crystal & symmetry & system & functional & remark & result \\
\hline
orthorhombic La2Ag4In5 & Immm & - & DFT (r2SCAN) & - & spectral position of the reflectivity minimum 420 nm; reflectivity at the dip 51 % \\
Hf2TcRu & Fm-3m & - & DFT (r2SCAN) & - & net magnetic moment μ 0.00 μB per atom \\
monoclinic CaLaLiS3 & C2/m & - & DFT (r2SCAN) & - & conduction-band effective mass 0.48 m_0 \\
CuHg2InS4 & Cm & - & DFT (r2SCAN) & - & lowest Γ-point phonon frequency excluding acoustic modes (imaginary reported as negative) 25.71 cm-1 \\
orthorhombic HfMoWN3 & Imm2 & at 2.5 GPa & PBEsol+DMFT & - & max. long-lived d moment (PM state) 0.169 μ_B; largest equal-time local magnetic moment of any d shell 1.678 μ_B; quasiparticle mass renormalisation 1.089 \\
orthorhombic CuGe2As3(010) surface & Imm2 & 5.9 Å film & DFT (r2SCAN) & - & E_surf 0.68 J/m^2 \\
monoclinic SbAs3Se6 & P21/m & Ni_{As} center, site 2e at 0.59 0.25 0.63, in the growth that favours it most & r2SCAN+rVV10 with HSE06 band edges & - & E_f(q = +1, EF = E_VBM) 0.68 eV; E_f(q = 0, EF = E_VBM) 0.68 eV; E_f(q = -1, EF = E_VBM) 0.85 eV; E_f(q = -2, EF = E_VBM) 2.06 eV; E_f(q = -3, EF = E_VBM) 2.71 eV \\
rhombohedral trinickel boride & R-3c & on the lattice of Ni3C & hybrid DFT (HSE06) & - & lowest Γ-point phonon frequency excluding acoustic modes (imaginary reported as negative) 68.35 cm-1 \\
LaAg3Al2 & P6/mmm & - & DFT (r2SCAN) & - & elastic constant C11 108 GPa; elastic constant C12 77.8 GPa; elastic constant C13 68.9 GPa; elastic constant C33 150 GPa; elastic constant C44 45.5 GPa \\
rhombohedral La6WO12 & R-3 & V_{La} center & r2SCAN with HSE06 band edges & - & transition level ε(+3/+2) measured from the VBM 0.77 eV; transition level ε(+3/+2) measured down from the CBM 3.80 eV; transition level ε(+2/0) measured from the VBM 1.31 eV; transition level ε(+2/0) measured down from the CBM 3.25 eV; transition level ε(-2/-3) measured from the VBM 2.04 eV; transition level ε(-2/-3) measured down from the CBM 2.53 eV \\
tetragonal ZnGa(CN2)N & P-421m & - & r2SCAN+rVV10 & - & calculated direct gap Eg^dir 2.75 eV \\
orthorhombic C2Cl4N3P & Cmcm & -0.5% biaxial strain in the (001) plane & HSE06+D3 & doubtful & conduction-band effective mass 4.58 m_0 \\
C18H10F6 & P-1 & at 4 GPa & rVV10 & - & calculated lowest direct band-gap energy E_dir 0.878 eV \\
tetragonal K5Pr4Si4O16F & I-4 & - & r2SCAN shifted to the HSE06 gap & - & refractive index in the long-wavelength limit 1.73; electronic part of the relative permittivity (εel) 3.00; index of refraction n for 589 nm light 1.75; long-wavelength birefringence 0.011; birefringence at 589 nm 0.011; Abbe value 58 \\
Zr8C3N4O & R-3m & Ge substituting for C, 1 in 6 & PET-OMat-S (machine-learned potential) & - & energy of substitution 3.58 eV \\
monoclinic HfRuCo2B & P2/m & - & DFT (r2SCAN) & doubtful: the average over energy may be far from the value at the Fermi level itself, and can even change the other way & electronic density of states near the Fermi level (within about 0.4 eV) 0.351 states/eV per atom; spin polarization around the Fermi energy -43.96 % \\